{"formula": "glassy O-Hf-Si (16.7 at.% Hf and 16.7 at.% Si, balance O)", "case": "As dopant on a Si site (As_Si)", "xc": "HSE06", "remark": "this method missed its lab check; a learned potential made the glass", "standard deviation of the vertical 0 → +1 trap level above the valence band edge, taken over sites [eV]": 0.68, "standard deviation of the vertical 0 → -1 trap level above the valence band edge, taken over sites [eV]": 0.83, "standard deviation of the vertical -1 → 0 trap level above the valence band edge, taken over sites [eV]": 0.32}